Simulation summary

r2SCAN+D4 run on monoclinic Y3BiS6 [P21/m, no. 11] finished: density = 4.12 g/cm³, energy above competing phases = 63 meV/atom
r²SCAN run on hexagonal Th6MgAu3 [P63mc, no. 186], no spin finished: density = 11.62 g/cm³, cohesive energy = 5.07 eV/atom, states at Fermi level = 1.117 per eV per atom